First-principles data

formula	method	interfacial energy per unit area (γ_int) [J m⁻²]
PtSn on Ge(110)	r2SCAN	0.51
Nb3Ir on AlSb(001)	r2SCAN	1.06
Ni2Ga3/c-BN(110) interface	r2SCAN	3.90
LaGe/diamond(110) interface	r2SCAN	3.68
ZrNi/AlGaN2(0001) interface	r2SCAN	-0.56
Cr3Si on 6H-SiC(000-1)	r2SCAN	2.72
HfIr3/Ge(111) interface	r2SCAN	1.01
ZrIr2/BP(001) interface	r2SCAN	1.46
Be on β-Ga2O3(010)	r2SCAN	-1.92
NiZn/AlN(10-10) interface	r2SCAN	2.35
Pt2Ga3/GaN(10-10) interface	r2SCAN	1.18
VZn3/6H-SiC(000-1) interface	r2SCAN	1.61